Compound; Space group; Case; Method; Result
HfZrPd2Ge4; P4mm; -; r2SCAN+SOC; average DOS within approximately ±0.4 eV of the Fermi level 0.510 states/eV per atom
TiFeIrAl; F-43m; B_Al defect, in the growth that favours it most; r2SCAN with HSE06 band edges; formation energy at the VBM for charge state 0 2.89 eV